Calculated properties

compound	symmetry	method	width of the energy range where the principal components of Re ε differ in sign [eV]	average imaginary part of the interband relative permittivity (800–2500 nm)
rhombohedral BaSr2Pt9	R-3m, no. 166	r2SCAN	0.00	41
tetragonal LaNiRhIn2	P4/nmm, no. 129	r2SCAN	0.00	39
TbMn6Sn6	P6/mmm	r2SCAN	0.00	42
rhombohedral CaAu4Ga2Sn	R-3m, no. 166	r2SCAN	0.09	45
tetragonal Ba2AgTe4	P-4m2, no. 115	r²SCAN+rVV10	1.74	3.7
Mg2Pt3Sn2	R3m	r2SCAN	0.00	35
hexagonal CaIr3Si2	P6/mmm, no. 191	r2SCAN	0.00	21
tetragonal CrPt2Cu	P4/mmm, no. 123	r2SCAN	0.00	41
rhombohedral Sc2Mg2Cu3	R-3m, no. 166	r2SCAN	0.00	46
tetragonal ordered SrIr2Sb0.5As1.5	P-4m2, no. 115	r2SCAN	0.00	30
orthorhombic Y3Ni3Ga	Cmcm, no. 63	r2SCAN	0.00	42
Y4Ni3Rh	Pmm2	r2SCAN	0.00	28
orthorhombic ScMo3	Immm, no. 71	r2SCAN	0.00	50
tetragonal Ba2Au5Ge2	P4/mmm, no. 123	r2SCAN	0.00	15
tetragonal Sr2MgIr3Sb4	P-4m2, no. 115	r2SCAN	0.00	26
orthorhombic ScHfZrAl	Pmmm, no. 47	r2SCAN	0.00	43